| compound | symmetry | case | experimental value | method | remark | result |
|---|---|---|---|---|---|---|
| B2AsSb | R3m | -1.5% uniaxial strain along [0001] | - | PBEsol on HSE06 bands with spin–orbit coupling | - | direction-averaged μe at 300 K 539.1 cm²/(V s); longitudinal electron mobility (parallel to stress, 300 K) 449.5 cm²/(V s); mean transverse electron mobility (⊥ to the loading axis, 300 K) 584.0 cm²/(V s); hole mobility μh at 300 K (averaged over directions) 2637 cm²/(V s); 300 K mobility of holes in the loading direction 1170 cm²/(V s); 300 K mobility of holes averaged over directions perpendicular to the stress 3371 cm²/(V s) |
| AlBAs2 | P-4m2 | +2% biaxial strain in the (001) plane | - | PBEsol on HSE06 bands with spin–orbit coupling | doubtful | direction-averaged μe at 300 K 269.7 cm²/(V s); average in-plane electron mobility at 300 K (strain plane) 349.2 cm²/(V s); electron mobility μe normal to the strain plane at 300 K 110.8 cm²/(V s); hole drift mobility perpendicular to the plane of strain (T = 300 K) 579.2 cm²/(V s) |
| silicon carbide (SiC) | P-6m2 | -0.5% biaxial strain in the (0001) plane | unstrained SiC (phase not stated): hole mobility = 120 cm²/(V s); unstrained SiC (α): electron mobility = 400 cm²/(V s) (300 K, pure material) | PBEsol on HSE06 bands with spin–orbit coupling | - | direction-averaged μe at 300 K 207.5 cm²/(V s); average in-plane electron mobility at 300 K (strain plane) 273.4 cm²/(V s); electron mobility μe normal to the strain plane at 300 K 75.82 cm²/(V s); hole mobility μh at 300 K (averaged over directions) 60.73 cm²/(V s); ⟨μh⟩ in the strained plane (300 K) 75.57 cm²/(V s); hole drift mobility perpendicular to the plane of strain (T = 300 K) 31.05 cm²/(V s) |
| InGaAlN3 | P3m1 | -0.8% biaxial strain in the (0001) plane | - | PBEsol on HSE06 bands with spin–orbit coupling | - | direction-averaged μe at 300 K 1105 cm²/(V s); average in-plane electron mobility at 300 K (strain plane) 1000 cm²/(V s); electron mobility μe normal to the strain plane at 300 K 1315 cm²/(V s); hole mobility μh at 300 K (averaged over directions) 27.35 cm²/(V s); ⟨μh⟩ in the strained plane (300 K) 39.79 cm²/(V s); hole drift mobility perpendicular to the plane of strain (T = 300 K) 2.473 cm²/(V s) |